First-principles data

double perovskite Ca₂CoReO₆ by r2SCAN+U -> elastic stiffness constant C44 81.8 GPa, elastic stiffness constant C55 70.3 GPa, elastic stiffness constant C66 49.4 GPa, elastic stiffness constant C15 6.4 GPa, elastic stiffness constant C25 -3.9 GPa, elastic stiffness constant C35 5.8 GPa
C7H14N4O5S (P1) by r2SCAN+rVV10 -> elastic stiffness constant C24 3.4 GPa, elastic stiffness constant C25 1.6 GPa, elastic stiffness constant C26 11.5 GPa, elastic stiffness constant C34 -0.2 GPa, elastic stiffness constant C35 4.0 GPa, elastic stiffness constant C36 1.4 GPa